Formula, Space group, Functional, Result
Cs3VTe4, I-43m, r²SCAN, cell volume 765.9 Å³; number of formula units Z 2; volume per atom 47.87 Å³
CaCo2As2, "I4/mmm, No. 139", r²SCAN, cell volume 162.2 Å³; number of atoms in the cell 10
IrPt3Ni3, "R-3, No. 148", r²SCAN, cell volume (hexagonal axes) 560.1 Å³; number of atoms in the cell 42; volume per atom 13.34 Å³
MnP, "Cmcm, No. 63", DFT-LDA, cell volume 87.07 Å³; number of atoms in the cell 8
Pb5HgS6, "C2/m, No. 12", GGA-PBEsol, cell volume 594.3 Å³; number of formula units Z 2; volume per atom 24.76 Å³
Mg5Hf3, "P4/mmm, No. 123", r²SCAN, cell volume (Z = 1) 177.7 Å³
Li4BN2Cl, "R-3m, No. 166", r²SCAN, "cell volume (hexagonal axes, 24 atoms) 310.1 Å³"
In6AsSb5, "Cm, No. 8", GGA-PBEsol, cell volume (Z = 2) 804.3 Å³; volume per atom 33.51 Å³
NiAu3, "I4/mmm, No. 139", HISS, cell volume (Z = 2) 126.0 Å³
Ti2ZnPb, "P4/mmm, No. 123", PET-MAD-S 1.6 (machine-learned potential), cell volume 71.52 Å³; number of formula units Z 1
Ca2Cu4GeP3, P-4m2, r²SCAN, cell volume 159.9 Å³; number of atoms in the cell 10; volume per atom 15.99 Å³
B31 NiSi, -, GGA-PBEsol, cell volume 94.47 Å³; number of formula units Z 4
In2Al2SbAs3, R3m, PET-OMat-S (machine-learned potential), cell volume (hexagonal axes) 671.0 Å³; number of atoms in the cell 24; volume per atom 27.96 Å³
Sn2SSe3, P3m1, DFT-LDA, cell volume 139.7 Å³; number of formula units Z 1
NaCl-type LaSb, -, r²SCAN, cell volume 282.7 Å³; number of atoms in the cell 8; volume per atom 35.34 Å³
Bi2Br3Cl3, R32, r2SCAN+rVV10, cell volume (hexagonal axes) 747.4 Å³; number of formula units Z 3
Li6Sn4S5, "C2/m, No. 12", r2SCAN+rVV10, cell volume 1400 Å³; number of atoms in the cell 60; volume per atom 23.33 Å³
CoCuGa2, "P4/mmm, No. 123", r²SCAN, cell volume 49.80 Å³; number of atoms in the cell 4; volume per atom 12.45 Å³
YSc2AlN4, "I-4m2, No. 119", GGA-PBEsol, cell volume (16 atoms) 183.8 Å³
Ca2PtNiO6, R-3, MACE-MPA-0 (machine-learned potential), cell volume (hexagonal axes) 355.6 Å³; number of atoms in the cell 30; volume per atom 11.85 Å³
InAlNSb, "R3m, No. 160", PET-MAD-S 1.6 (machine-learned potential), "cell volume (hexagonal axes, 12 atoms) 258.8 Å³"
Y2Cu2S, "P-6m2, No. 187", HSE, cell volume 103.1 Å³; number of formula units Z 1; volume per atom 20.62 Å³
anti-Ruddlesden-Popper Sr4P2O, -, SevenNet-l3i5 (machine-learned potential), cell volume 375.0 Å³; number of atoms in the cell 14
Cu2CdSiO4, "P-3m1, No. 164", SevenNet-l3i5 (machine-learned potential), cell volume (8 atoms) 97.76 Å³